Compound  Space group  System  Functional  Remark  Result
Ra2CuCl6  P21/c, No. 14  -  r²SCAN+U+rVV10  -  ΔE_hull 12 meV atom⁻¹; density ρ 4.66 g cm⁻³; DFT+SOC formation energy -2.167 eV/atom
Ba8PdSn2  C2/m, No. 12  -  r2SCAN  -  magnetic polarization J 0.020 T; spin polarization at EF 10 %
Ti3SiN4  Pm-3m, No. 221  -  r2SCAN  -  incompressibility 248 GPa
Mg4RhPd2Ag  R-3m  neutral Ag-on-Pd antisite, 32-atom cell  revTPSS  -  DOS near EF (about ±0.4 eV) 0.401 states/eV per atom
PtS2/PtSe2 bilayer  -  -  r²SCAN+rVV10 with HSE06 band edges  this method failed a lab check: barrier for holes  barrier height for holes going from the bottom layer to the top layer 0.989 eV
SnGeSTe  Pm, No. 6  uniaxial [010] strain of +3%, laterally clamped  TPSS  doubtful  me* 0.25 mₑ
ScPtPdIn  F-43m, No. 216  -  LDA  -  lowest zone-center optical phonon frequency (negative if imaginary) 88.64 1/cm
Sr2ReO3N  Cmcm, No. 63  -  r2SCAN  -  absolute value of eQV_zz/h at the rhenium nucleus 901 MHz; highest ν_NQR(Re) 262 MHz; electric field gradient Vzz at N -3.13 ×10²¹ V/m²; electric field gradient asymmetry η at the nitrogen nucleus 0.95; absolute value of eQV_zz/h at the nitrogen nucleus 1.55 MHz; highest ν_NQR(N) 1.53 MHz